Computed values

| Crystal | Space group | Case | Theory | Remark | Result |
|---|---|---|---|---|---|
| monoclinic indium gallium zinc oxide (InGaZnO4) | P2/m | defect pair of fluorine on the oxygen site and nitrogen on the oxygen site, chemically ordered alloy | PBE0 | F_O–N_O(+4) may not be converged | (+4/+3) transition level above the valence band 0.58 eV |
| YSc3O6 | Ia-3 | N on O's site | HSE06 | - | (0/−1) acceptor level above the valence band 2.20 eV; (0/−1) acceptor level below the conduction band 3.23 eV |
| zircon-type HfO4Si | - | defect pair of aluminum on the silicon site and nitrogen on the oxygen site | HSE06 | the host may rearrange around Al_Si–N_O(+2) | (+3/+2) triple donor level above the valence band 2.02 eV; (+3/+2) triple donor level below the conduction band 5.22 eV; (+2/−1) transition level above the valence band 2.23 eV; (+2/−1) transition level below the conduction band 5.01 eV |
| tetragonal Bi2BrO4Tb | P4/mmm | bromine vacancy | r2SCAN with HSE06 band edges | 4f levels left out | (+1/0) donor level above the valence band 2.27 eV; (+1/0) donor level below the conduction band 0.01 eV |
| RbH2PO3 | P21/c | Rb vacancy, site 4e at 0.4 0.24 0.49 | HSE06 | further charges may be stable | (0/−1) acceptor level above the valence band 1.13 eV; (0/−1) acceptor level below the conduction band 6.97 eV |
| amorphous LaAlO3 | - | interstitial C, mean over sites | HSE06 | this method failed its lab check; a learned potential made the glass | (+4/+3) transition level above the valence band 3.32 eV; (+4/+3) transition level below the conduction band 1.95 eV; (+3/+2) triple donor level above the valence band 1.83 eV; (+3/+2) triple donor level below the conduction band 3.44 eV; (+2/+1) double donor level above the valence band 3.58 eV; (+2/+1) double donor level below the conduction band 1.69 eV |
| orthorhombic barium yttrium silver selenide (BaYAgSe3) | Cmcm | fluorine on the selenium site, Wyckoff site 8f, x = 0, y = 0.36, z = 0.05 | r2SCAN+rVV10 with HSE06 band edges | - | (+1/−1) transition level above the valence band 1.84 eV; (+1/−1) transition level below the conduction band 0.23 eV |
| rhombohedral CdK2O6Se2 | R-3m | oxygen vacancy | HSE06 | - | (+1/0) donor level above the valence band 2.26 eV; (+1/0) donor level below the conduction band 3.21 eV |
| rhombohedral ordered Ga0.8Al0.2Sb | R3m | native antimony interstitial | HSE06 | further charges may be stable | (+1/−1) transition level above the valence band 0.56 eV; (+1/−1) transition level below the conduction band 0.40 eV |
| orthorhombic barium zinc oxide (BaZn2O3) | Immm | native zinc interstitial | DD-RSH-CAM | further charges may be stable | (+2/0) transition level above the valence band 3.76 eV; (+2/0) transition level below the conduction band 0.65 eV |
| cubic ordered Ga0.25Al0.75P | P-43m | native aluminum interstitial | HSE06 | further charges may be stable | (+1/0) donor level above the valence band 2.15 eV; (+1/0) donor level below the conduction band 0.16 eV |
| monoclinic CdCu2Se3SiTe | Cm | nitrogen on the tellurium site | r2SCAN with HSE06 band edges | - | (0/−1) acceptor level above the valence band 0.06 eV; (0/−1) acceptor level below the conduction band 1.32 eV |
| diamond cubic Si | - | defect pair of a substitutional boron dopant and a native silicon interstitial | r2SCAN | - | (+1/−1) transition level above the valence band 0.65 eV |
| monoclinic barium magnesium gallium phosphide (Ba2MgGa2P4) | C2/m | oxygen on the phosphorus site, Wyckoff site 4i, x = 0.48, y = 0, z = 0.23 | r2SCAN with HSE06 band edges | - | (+1/0) donor level above the valence band 0.90 eV; (+1/0) donor level below the conduction band 0.01 eV |
| orthorhombic CsOH·2H2O | Pca2_1 | strontium on the cesium site, site at 0.15 0.4 0.39, multiplicity 4, Wyckoff letter a | r2SCAN with HSE06 band edges | - | (+1/0) donor level above the valence band 5.92 eV; (+1/0) donor level below the conduction band 0.51 eV; (0/−1) acceptor level above the valence band 6.14 eV; (0/−1) acceptor level below the conduction band 0.28 eV |
| ordered Hf0.5Zr0.5O2 | Cmmm | aluminum on the zirconium site | HSE06 | further charges may be stable | (+1/−1) transition level above the valence band 0.70 eV; (+1/−1) transition level below the conduction band 4.60 eV |
| orthorhombic magnesium cadmium sulfide (MgCd2S3) | Imm2 | native sulfur interstitial | HSE06 | - | (+2/+1) double donor level above the valence band 0.01 eV; (+2/+1) double donor level below the conduction band 2.77 eV; (+1/0) donor level above the valence band 0.63 eV; (+1/0) donor level below the conduction band 2.15 eV |
| monoclinic HfO2 | P21/c | Mg on Hf's site | PBE0 | - | (0/−2) transition level above the valence band 1.70 eV |
| orthorhombic AgGaS2 | - | sulfur-on-gallium antisite | r2SCAN with HSE06 band edges | - | (+1/0) donor level above the valence band 0.67 eV; (+1/0) donor level below the conduction band 1.71 eV; (0/−1) acceptor level above the valence band 1.08 eV; (0/−1) acceptor level below the conduction band 1.30 eV; (−1/−2) double acceptor level above the valence band 2.20 eV; (−1/−2) double acceptor level below the conduction band 0.18 eV |
| Ga5P3Se3 | Pmm2 | Mg on Ga's site, site 2g at 0 0.34 0.01 | DD-RSH-CAM | further charges may be stable | (+1/0) donor level above the valence band 0.22 eV; (+1/0) donor level below the conduction band 1.58 eV; (0/−1) acceptor level above the valence band 0.55 eV; (0/−1) acceptor level below the conduction band 1.25 eV |
| triclinic lithium niobium oxide (Li8Nb2O9) | P-1 | niobium-on-lithium antisite, Wyckoff site 2i, x = 0.29, y = 0.63, z = 0.05 | HSE06 | further charges may be stable | (+4/+2) transition level above the valence band 3.03 eV; (+4/+2) transition level below the conduction band 1.91 eV; (+2/+1) double donor level above the valence band 3.91 eV; (+2/+1) double donor level below the conduction band 1.03 eV; (+1/0) donor level above the valence band 3.95 eV; (+1/0) donor level below the conduction band 0.99 eV |
| monoclinic InSbSe | Cm | iodine on the selenium site, site at 0.89 0 0.22, multiplicity 2, Wyckoff letter a | DD-RSH-CAM | further charges may be stable | (+1/−1) transition level above the valence band 1.55 eV; (+1/−1) transition level below the conduction band 0.22 eV |
| tetragonal LaNbO4 | - | oxygen vacancy | HSE06 | - | (−1/−2) double acceptor level above the valence band 5.77 eV |
| C6H6NNaO3S | P21/c | F on O's site, site 4e at 0.09 0.24 0.46 | DD-RSH-CAM | - | (+1/−1) transition level above the valence band 3.18 eV; (+1/−1) transition level below the conduction band 2.78 eV |